[PBEsol+DMFT] Mo3Co3Ni2 intermetallic (Pmm2, #25): Sommerfeld constant = 71.792 mJ/(mol K²)
[PBEsol+DMFT] Y2NiAl (P4/mmm): Sommerfeld constant = 7.120 mJ/(mol K²)
[PBEsol+DMFT] Ta5Fe intermetallic (P4/mmm, #123), (101) face, thickness t = 6.0 Å: Sommerfeld constant = 18.534 mJ/(mol K²)
[PBEsol+DMFT] FeIr3 intermetallic (P63/mmc, #194), at the lattice parameters of MoIr3: Sommerfeld constant = 32.196 mJ/(mol K²)
[PBEsol+DMFT] Co6AlGa (P4/mmm), 1 + 1 superlattice: Sommerfeld constant = 112.32 mJ/(mol K²)
[PBEsol+DMFT] Zr2RuIn intermetallic (P4/mmm, #123), at 8 GPa: Sommerfeld constant = 8.080 mJ/(mol K²)
[PBEsol+DMFT] CV2 (P-3m1, #164), uniaxial strain ε = -2.4% along [11-20]: Sommerfeld constant = 3.528 mJ/(mol K²); vs observed: unstrained VC0.5 (alloy, orthorhombic, Pbcn): Sommerfeld coefficient = 2.27 mJ/(mol K²)
[PBEsol+DMFT] nickel chromium sulfide (NiCr2S4) (C2/m, #12), (001) face, thickness t = 5.1 Å: Sommerfeld constant = 27.832 mJ/(mol K²)
[PBEsol+DMFT] Sc3TiAu4 intermetallic (P4/mmm, #123): Sommerfeld constant = 26.680 mJ/(mol K²)
[PBEsol+DMFT] CuAl2-type Ta2Ni (I4/mcm): Sommerfeld constant = 7.941 mJ/(mol K²)
[PBEsol+DMFT] LiZrNiIn intermetallic (P4/nmm, #129): Sommerfeld constant = 4.952 mJ/(mol K²)
[PBEsol+DMFT] TiReCo4 intermetallic (F-43m, #216), at the lattice parameters of TiMnCo4: Sommerfeld constant = 40.986 mJ/(mol K²)
[PBEsol+DMFT] Co6Al5Ge (Cmmm): Sommerfeld constant = 35.56 mJ/(mol K²)
[PBEsol+DMFT] chromium manganese silicide (CrMn2Si) (P4/mmm, #123): Sommerfeld constant = 9.328 mJ/(mol K²)
[PBEsol+DMFT] titanium gallium hydride (TiGaH6) (R-3m, #166): Sommerfeld constant = 3.232 mJ/(mol K²)
[PBEsol+DMFT] TiIn6 intermetallic (Fm-3m, #225), at the lattice parameters of ZrIn6: Sommerfeld constant = 12.586 mJ/(mol K²)